Computed values

1. Zn3B2N4 [R-3m]: HSE06 unit cell volume (hexagonal axes) 1023 Å³, number of atoms in the cell 81